DFT results

Compound, Symmetry, Method, Electron density-of-states effective mass [m_0], Effective density of states in the conduction band at 300 K [cm⁻³], gap to the next-higher conduction band in the same spin channel [eV], Hole effective mass [m_0], Valence-band density-of-states effective mass [m_0], Hole effective density of states (Nv) at 300 K [cm⁻³]
FeAl2I8, #12, r2SCAN+U+rVV10, 9.8, 7.7e+20, 0.20, 3.0, 4.9, 2.7e+20